Crystal, Symmetry, Method, Result
Bi2ZnO6, "P42/mnm, No. 136", r2SCAN, E_hull 48 meV atom⁻¹; crystal binding energy relative to isolated atoms 3.62 eV atom⁻¹; electronic DOS g(EF) 0.04 per eV per atom; unrenormalized Sommerfeld coefficient γ0 0.81 mJ/(mol K²); ρ_calc 8.35 g/cc; formation energy per atom including spin-orbit coupling -0.947 eV atom⁻¹
MgGa2SiN4, "I-42m, No. 121", r2SCAN, heat capacity at 50 K and constant volume 9.6 J/(mol K); heat capacity at 100 K and constant volume 38.4 J/(mol K); heat capacity at 200 K and constant volume 92.0 J/(mol K); heat capacity at 298 K and constant volume 129.6 J/(mol K); heat capacity at 600 K and constant volume 176.0 J/(mol K); heat capacity at 1000 K and constant volume 190.4 J/(mol K)
Nb2BeGe, "P21/m, No. 11", r2SCAN, E_hull 0.0 meV atom⁻¹; crystal binding energy relative to isolated atoms 5.64 eV atom⁻¹; electronic DOS g(EF) 0.22 per eV per atom; unrenormalized Sommerfeld coefficient γ0 2.08 mJ/(mol K²); ρ_calc 7.55 g/cc
LaMg2Sb2, "P-3m1, No. 164", r2SCAN+rVV10, E_hull 0.0 meV atom⁻¹; crystal binding energy relative to isolated atoms 3.55 eV atom⁻¹; electronic DOS g(EF) 0.40 per eV per atom; unrenormalized Sommerfeld coefficient γ0 4.75 mJ/(mol K²); ρ_calc 4.98 g/cc; formation energy per atom including spin-orbit coupling -0.855 eV atom⁻¹